DFT results

| crystal | space group | case | theory | result |
|---|---|---|---|---|
| Cs₂RbSbO₃ | P2₁3 | temperature: 300 | PBEsol | κ_L in the highest-conductivity direction (BTE, PBEsol, 300 K) 0.50 W/mK; orientation-averaged κ_ph at 300 K with all elements monoisotopic, from PBEsol Boltzmann transport 0.50 W/mK; four-phonon scattering fraction for heat-carrying phonons at 300 K (BTE, PBEsol) 22 %; thermal-conductivity-weighted median phonon mean free path Λ_50 at 300 K (Boltzmann transport, PBEsol) 12.2 nm |
| SrTa₂S₄ | Imm2 | temperature: 300 | PBEsol | κ_L in the highest-conductivity direction (BTE, PBEsol, 300 K) 11.46 W/mK; κ_L along the lowest-κ_L direction (PBEsol, 300 K) 3.59 W/mK; anisotropy factor of κ_lat at T = 300 K (maximum/minimum, PBEsol functional) 3.2; orientation-averaged κ_ph at 300 K with all elements monoisotopic, from PBEsol Boltzmann transport 8.30 W/mK; PBEsol-BTE average phonon linewidth normalized by frequency at 300 K 0.6 %; thermal-conductivity-weighted median phonon mean free path Λ_50 at 300 K (Boltzmann transport, PBEsol) 41.5 nm |
| chalcopyrite CuBSe2 | I-42d | temperature: 300 | PBEsol | κ_L in the highest-conductivity direction (BTE, PBEsol, 300 K) 8.54 W/mK; smallest principal value of the PBEsol BTE lattice thermal conductivity tensor at 300 K 8.24 W/mK; lattice thermal conductivity anisotropy κ_max/κ_min at 300 K (PBEsol, BTE) 1.04; orientation-averaged κ_ph at 300 K with all elements monoisotopic, from PBEsol Boltzmann transport 8.70 W/mK; PBEsol-BTE average phonon linewidth normalized by frequency at 300 K 1.1 %; thermal-conductivity-weighted median phonon mean free path Λ_50 at 300 K (Boltzmann transport, PBEsol) 99.9 nm |